Computed values

- Mn2CoNi [Cmmm, orthorhombic]: r2SCAN-L mean density of states in a window of roughly ±0.4 eV centred on EF 1.216 states/eV per atom, spin polarization near the Fermi level 35.04 %, maximum atom-resolved spin moment 1.431 μ_B
- LiBBr4 [P-42c]: r2SCAN+rVV10 convex hull distance ΔE_hull 32 meV atom⁻¹, energy of cohesion 3.23 eV per atom, ρ 3.43 g cm⁻³
- K2Ba5Nb8O26 [Immm, orthorhombic]: r2SCAN meta-GGA ΔEf -3.05 eV per atom
- Al2SSe2 [Cc, monoclinic], +2% isotropic strain within the (010) plane: r2SCAN+D3(BJ) elastic strain energy 4.590 meV atom⁻¹, avg. in-plane stress (+ = tension) 1.498 GPa
- amorphous ZrO2, P on O's site, mean over sites: HSE06 hybrid DFT (remark: this method failed its lab check; a learned potential made the glass) effective electron–electron correlation energy U (charge state 0) -1.05 eV
- C10H12Cl2O4 [P2_1/c, monoclinic]: r2SCAN+rVV10 mean atomic volume 9.9 Å³/atom
- Mg2Cd3S5 [R3m, rhombohedral]: r2SCAN+D4 orientationally averaged electronic relative permittivity εr,∞ 4.707, directionally averaged long-wavelength refractive index 2.170, birefringence n∥ − n⊥ relative to the optic axis -0.013
- NbMo7 [P4/mmm, tetragonal]: r2SCAN meta-GGA theoretical band-gap energy 0.00 eV
- Ca4Bi2Te [I-42d, tetragonal]: r2SCAN+rVV10 electric field gradient (EFG) Vzz at calcium nuclei -1.25 ×10²¹ V/m², asymmetry parameter η of the Ca EFG tensor 0.23, magnitude of e²qQ/h at the Ca site 1.24 MHz, highest ν_NQR(Ca) 0.264 MHz, electric field gradient (EFG) Vzz at bismuth nuclei 12.2 ×10²¹ V/m², asymmetry parameter η of the Bi EFG tensor 0.62
- Ca2V3O9 [Cc, monoclinic]: r2SCAN+U theoretical band-gap energy 1.66 eV
- CVMo [P2/m, monoclinic]: r2SCAN+SOC theoretical band-gap energy 0.00 eV; vs experiment: CVMo (hexagonal): band gap 0 eV (a metal, no gap)
- ErPaMoO6 [P42nm]: r2SCAN meta-GGA net magnetisation without the 4f contribution 2 μB per formula unit, non-4f contribution to the magnetisation 0.19 T
- La6RuSb2 [P-62m, hexagonal]: r2SCAN+rVV10 total DOS at the Fermi energy calculated with SOC 0.81 per eV per atom
- BaIr4B4 [P4_2/n, tetragonal]: r2SCAN meta-GGA magnetic moment 0.00 μ_B/atom
- In7Bi5 [Cm, monoclinic]: r2SCAN+rVV10 Drude plasma energy ħΩ_p 4.53 eV, √⟨v_F²⟩ 7.29 ×10⁵ m/s, ρλ 18.9 ×10⁻¹⁶ Ω m², smallest principal plasma frequency 3.67 eV, max. plasma freq. 5.65 eV, ρ0λ along the best axis 12.8 ×10⁻¹⁶ Ω m²
- Zn4Te3Se [P-43m, cubic], at T = 300 K: r2SCAN+rVV10 median heat-carrier MFP 210 nm, median heat-carrier speed 2.1 km s⁻¹, thermal-conductivity-weighted median phonon lifetime 110 ps
- Zr4Pd4Li3Ag [Imm2, orthorhombic]: PET-OMat-S (machine-learned potential) incompressibility 89 GPa
- elpasolite-type (NH4)2NaAlF6, negative charge carriers (e⁻): r2SCAN + spin-orbit coupling Seebeck coefficient (1e+18 cm⁻³ doping, 600 K) -503 μV K⁻¹, Seebeck coefficient (1e+19 cm⁻³ doping, 600 K) -307 μV K⁻¹, Seebeck coefficient (1e+20 cm⁻³ doping, 600 K) -130 μV K⁻¹
- hcp Mg [P6_3/mmc, hexagonal]: r2SCAN meta-GGA ε″ (interband, 3 eV) 2.0, ε″ (interband, 5 eV) 0.35
- Ta4CoAs [I422, tetragonal]: r2SCAN meta-GGA PDOS(EF) of tantalum 5d orbitals per eV per atom of Ta 0.30, PDOS(EF) of cobalt 3d orbitals per eV per atom of Co 0.43, PDOS(EF) of arsenic 4s orbitals per eV per atom of As 0.003, PDOS(EF) of arsenic 4p orbitals per eV per atom of As 0.020
- ZrGa2Al3 [P-4m2, tetragonal]: r2SCAN meta-GGA minimum optical phonon frequency ω_min at the Γ point (imaginary modes negative) 93.50 cm^-1
- Ba2Pd4Ga3Sn [P-4m2, tetragonal]: r2SCAN meta-GGA PDOS(EF) of barium 5d orbitals per eV per atom of Ba 0.49, PDOS(EF) of palladium 4d orbitals per eV per atom of Pd 0.23, PDOS(EF) of gallium 4s orbitals per eV per atom of Ga 0.073, PDOS(EF) of gallium 4p orbitals per eV per atom of Ga 0.58, PDOS(EF) of tin 5s orbitals per eV per atom of Sn 0.039, PDOS(EF) of tin 5p orbitals per eV per atom of Sn 0.69
- Ta2Nb2Ru [I4/mmm, tetragonal]: MACE-MPA-0 (machine-learned potential) (remark: without LO-TO splitting) maximum zone-center phonon frequency (no LO-TO splitting) 260 cm^-1
- K3Ag3CdBr8 [R-3m, rhombohedral]: r2SCAN+rVV10 ⟨q_Bader⟩(K) 0.83 e, ⟨q_Bader⟩(Ag) 0.54 e, ⟨q_Bader⟩(Cd) 1.08 e, ⟨q_Bader⟩(Br) -0.65 e